{"formula": "CuLu₂O₄", "sg": "I4/mmm", "xc": "r²SCAN", "unit cell volume [Å³]": 165.2, "number of formula units Z": 2}
{"formula": "Rb2MnGeS4", "sg": "Fddd", "xc": "r2SCAN+rVV10", "volume of the conventional unit cell [Å³]": 1819, "number of formula units Z": 8}
{"formula": "BeLiP", "sg": "P4/nmm", "xc": "PET-OMAD-S (machine-learned potential)", "unit cell volume (6 atoms) [Å³]": 76.53, "volume per atom [Å³]": 12.76}
{"formula": "L12 FePd₃", "xc": "PBEsol", "unit-cell volume [Å³]": 55.98, "number of atoms in the cell": 4}
{"formula": "Fe₈MnPd₃", "sg": "Pmmm", "xc": "SevenNet-0 (machine-learned potential)", "unit cell volume [Å³]": 155.2, "number of formula units Z": 1}
{"formula": "Ga₃InS₄", "sg": "Pm", "xc": "PBEsol", "unit cell volume [Å³]": 165.9, "number of formula units Z": 1}
{"formula": "GaInS₂", "sg": "P-1", "xc": "r²SCAN", "unit cell volume [Å³]": 189.5, "number of formula units Z": 2}
{"formula": "CrGdGe₃", "sg": "P6₃/mmc", "xc": "PBE+U", "volume of the conventional unit cell [Å³]": 184.2, "number of formula units Z": 2, "volume per atom [Å³]": 18.42}
{"formula": "PPt₅Ti", "sg": "P4/mmm", "xc": "r²SCAN", "cell volume V (Z = 1) [Å³]": 106.4}
{"formula": "Mg4Ta6O19", "sg": "I23", "xc": "r2SCAN+rVV10", "unit cell volume (Z = 2) [Å³]": 683.8}
{"formula": "Al₂O₅Pb₂", "sg": "Immm", "xc": "SOGGA", "volume of the conventional unit cell (Z = 2) [Å³]": 365.9}
{"formula": "Au₄InY", "sg": "Cmmm", "xc": "BLYP", "volume of the unit cell (12 atoms) [Å³]": 257.4}